crystal; space group; functional; result
Sc3MnNi2; P4/mmm; r2SCAN meta-GGA; "E_hull 36 meV/atom; crystal binding energy relative to isolated atoms 4.42 eV atom⁻¹; DOS at the Fermi level 0.64 per eV per atom; Sommerfeld parameter γ from the bare DOS at E_F 9.06 mJ/(mol K²); density 5.05 g/cm³"
TiVSb; I4/mmm; r2SCAN meta-GGA; "E_hull 15 meV/atom; crystal binding energy relative to isolated atoms 4.39 eV atom⁻¹; DOS at the Fermi level 0.62 per eV per atom; Sommerfeld parameter γ from the bare DOS at E_F 4.38 mJ/(mol K²); density 6.82 g/cm³; energy of formation including the spin-orbit interaction -0.421 eV atom⁻¹"
Pd3CuZn2; P4/mmm; r2SCAN meta-GGA; "E_hull 13 meV/atom; crystal binding energy relative to isolated atoms 3.66 eV atom⁻¹; DOS at the Fermi level 0.24 per eV per atom; Sommerfeld parameter γ from the bare DOS at E_F 3.42 mJ/(mol K²); density 10.41 g/cm³"
TiMoS3Te; P3m1; PBEsol+DMFT; electronic specific heat coefficient 6.936 mJ/(mol K²)
Pd4InSb; Pnma; r2SCAN meta-GGA; "E_hull 31 meV/atom; crystal binding energy relative to isolated atoms 4.04 eV atom⁻¹; DOS at the Fermi level 0.25 per eV per atom; Sommerfeld parameter γ from the bare DOS at E_F 3.54 mJ/(mol K²); density 10.66 g/cm³; energy of formation including the spin-orbit interaction -0.477 eV atom⁻¹"
ScZn3; Fm-3m; r2SCAN meta-GGA; "E_hull 46 meV/atom; crystal binding energy relative to isolated atoms 2.42 eV atom⁻¹; DOS at the Fermi level 0.29 per eV per atom; Sommerfeld parameter γ from the bare DOS at E_F 2.68 mJ/(mol K²); density 6.40 g/cm³"
SrRhSb; P21/c; ab initio molecular dynamics (r2SCAN+rVV10, at a learned potential's melting point); "ΔH_fus (AIMD) 69.9 kJ/mol; volume change on melting 5.5 %; volume per atom of the crystalline phase at the predicted melting temperature (DFT-MD) 27.26 Å^3/atom; mass density of the liquid phase from first-principles molecular dynamics at the computed melting point 6.01 g/cm³; AIMD mean atomic diffusivity in the liquid at the calculated T_m 0.9 10⁻⁵ cm²/s; AIMD density of states at the Fermi level of the liquid at the calculated melting point 0.62 per eV and atom"
K2NaCdF6; P2_1/c; r2SCAN meta-GGA; "E_hull 11 meV/atom; crystal binding energy relative to isolated atoms 3.46 eV atom⁻¹; DOS at the Fermi level 0.72 per eV per atom; Sommerfeld parameter γ from the bare DOS at E_F 16.9 mJ/(mol K²); density 3.47 g/cm³"